Calculated properties

Formula  Symmetry  System  Theory  Remark  Result
orthorhombic CsGd2CuSeS3  Cmcm  -  r2SCAN+rVV10  -  closest Cu–S contact distance 2.33 Å; closest Gd–S contact distance 2.71 Å; closest Gd–Se contact distance 2.97 Å; closest Cs–S contact distance 3.37 Å
orthorhombic YScPdGa  Amm2  -  DFT (r2SCAN)  -  colour parameter L* 78; CIELAB a* 0.00; b* value 8; metric chroma C*ab 8
monoclinic La2AuSn2  C2/m  Sn-119 Moessbauer spectrometry  DFT (r2SCAN)  -  site-averaged isomer shift δIS (CaSnO3 or SnO2 reference) 1.89 mm/s
monoclinic V(SO4)2  C2/m  -  r2SCAN+U+rVV10  -  fully spin-polarised energy range at the top of the valence band 0.16 eV; E_CBM(opposite spin) − E_CBM 0.98 eV
Ca2RhAgC  P4/mmm  -  DFT (r2SCAN)  -  plasma frequency ωp 4.58 eV; RMS Fermi velocity 6.93 ×10⁵ m/s; interconnect figure of merit ρλ 16.7 ×10⁻¹⁶ Ω m²; smallest intraband plasma frequency 2.45 eV; ħω_p (max) 7.14 eV; figure of merit ρλ along the optimal transport axis 6.97 ×10⁻¹⁶ Ω m²
hexagonal Li8TiO6  P6_3cm  -  hybrid DFT (HSE06)  -  calculated direct band gap 6.01 eV; calculated band gap in the presence of spin-orbit coupling 5.95 eV
hexagonal Ti2N  P6_3/mmc  -  DFT (r2SCAN)  -  c-axis resistivity scaling figure of merit (ρ0λ) 6.390 10⁻¹⁶ Ω m²
tetragonal Au2BrI  P4_2cm  freestanding sheet, 2L  r2SCAN+D3(BJ)  -  effective mass of electrons 1.09 m₀
hexagonal BaPd2In  P6_3/mmc  -  DFT (r2SCAN)  -  closest Pd–In contact distance 2.73 Å; closest Ba–Pd contact distance 3.22 Å
tetragonal YAuGa3  I4mm  -  DFT (r2SCAN)  -  Im ε_inter at ħω = 3 eV 19; Im ε_inter at ħω = 5 eV 7.4
rhombohedral Li4BaSb2  R-3m  -  PET-OMAD-S (machine-learned potential)  without LO-TO splitting  highest optical phonon frequency at Γ 369 cm^-1
monoclinic CH2HgN5  P2_1/c  -  r2SCAN and r2SCAN+rVV10  -  highest longitudinal-optic (LO) polar mode frequency 3513 cm^-1
orthorhombic MgIn2S4  Imma  -  r2SCAN+rVV10  -  enthalpy of formation -1.05 eV/atom
monoclinic Y2FeCrO6  P2_1/c  at T = 600 K  r2SCAN+U  -  phononic part of the thermal conductivity for heat flow along the crystallographic a axis 3.4 W/m·K; κph ∥ b 3.3 W/m·K; κL,c 3.5 W/m·K
tetragonal Mg4CuGa5  I4  -  DFT (r2SCAN)  -  electronic DOS at the Fermi energy 0.26 per eV per atom
orthorhombic La2SiO4Se  Pbcm  -  DFT (r2SCAN)  -  max. phonon frequency 973 cm^-1; highest LO phonon frequency at Γ 966 cm^-1; average phonon frequency 351 cm^-1; TD derived from the average phonon frequency 673 K; width of the largest phonon bandgap 248 cm^-1; phonon zero-point energy EZP 65.2 meV per atom
triclinic La8Si5ON14  P-1  -  the study of doping limits (r2SCAN, against HSE06's band edges)  -  n-type doping limit below the CBM 0.91 eV; p-type doping limit relative to the valence band maximum 1.54 eV
monoclinic IrTe2  C2/m  (010) surface, terminated by IrTe2 over IrTe2  DFT (r2SCAN)  -  mean of the two principal surface stresses (tension positive) 0.2 N/m
HfRhPt2  P4/mmm  -  DFT (r2SCAN)  -  plasma frequency ωp 4.60 eV; RMS Fermi velocity 4.19 ×10⁵ m/s; interconnect figure of merit ρλ 11.1 ×10⁻¹⁶ Ω m²; smallest intraband plasma frequency 4.53 eV; ħω_p (max) 4.74 eV; figure of merit ρλ along the optimal transport axis 10.0 ×10⁻¹⁶ Ω m²
orthorhombic YF3  Pnma  interstitial O (O_i)  r2SCAN, against HSE06's band edges  -  position of the defect's donor level below E_CBM 8.00 eV; acceptor ionisation energy (EA − EV) 4.45 eV; depth of the deepest CTL from the closest band edge 4.59 eV
C2/m Ga2O3 (100) on a P2_1/c Ca3WO6 (001) substrate  -  -  r2SCAN+rVV10  -  work of separation W_sep 1.44 J m-2; shortest distance across the interface 1.89 Å; interface dipole potential 1.70 eV
tetragonal Zr4NiCu  I422  -  DFT (r2SCAN)  -  plasma frequency ωp 3.26 eV; RMS Fermi velocity 2.86 ×10⁵ m/s; interconnect figure of merit ρλ 14.1 ×10⁻¹⁶ Ω m²; smallest intraband plasma frequency 3.04 eV; ħω_p (max) 3.66 eV; figure of merit ρλ along the optimal transport axis 11.1 ×10⁻¹⁶ Ω m²
orthorhombic CoFeBi2O8  Cmmm  -  DFT (PBEsol)  -  volume per atom 11.7 Å^3/atom
orthorhombic La4PtCu3  Pmm2  -  DFT (r2SCAN)  -  plasma frequency ωp 3.41 eV; RMS Fermi velocity 3.66 ×10⁵ m/s; interconnect figure of merit ρλ 16.9 ×10⁻¹⁶ Ω m²; smallest intraband plasma frequency 2.83 eV; ħω_p (max) 3.89 eV; figure of merit ρλ along the optimal transport axis 13.0 ×10⁻¹⁶ Ω m²